Simulation summary

Task: estimate the r2SCAN result for N in place of Ge or Si at the interface of C49-TiSi2(010) on Si0.5Ge0.5(001) (0.81×10¹⁴ per cm²) (remark: another sort of site lies lower; an idealized interface; this method failed its lab check).
Answer: bulk-to-interface segregation energy ΔE_seg (Si0.5Ge0.5 bulk reference) -2.48 eV, energy change on moving the dopant from bulk C49-TiSi2 to the interface -2.23 eV and change in electron barrier height upon doping 0.02 eV

Task: estimate the r2SCAN result for Te in place of Ge or Si at the interface of Ge on Si0.25Ge0.75(001) (0.79×10¹⁴ per cm²) (remark: the alloy is an ordered stand-in).
Answer: bulk-to-interface segregation energy ΔE_seg (Si0.25Ge0.75 bulk reference) 0.05 eV and E(impurity at interface) − E(impurity in bulk Ge) 0.00 eV